{"compound": "HfMoCu", "space_group": "P4/nmm, No. 129", "method": "GGA-PBEsol", "volume of the unit cell [Å³]": 94.71, "number of formula units Z": 2}
{"compound": "Ba3Ga2Sn2", "space_group": "Immm, No. 71", "method": "r²SCAN", "volume of the unit cell (Z = 2) [Å³]": 491.4, "volume per atom [Å³]": 35.10}
{"compound": "Ga2InNSb2", "space_group": "Cm, No. 8", "method": "GGA-PBEsol", "volume of the unit cell [Å³]": 278.3, "number of atoms in the cell": 12, "volume per atom [Å³]": 23.19}
{"compound": "CaThPa2O8", "space_group": "P4/mmm, No. 123", "method": "r²SCAN", "volume of the unit cell (12 atoms) [Å³]": 160.4}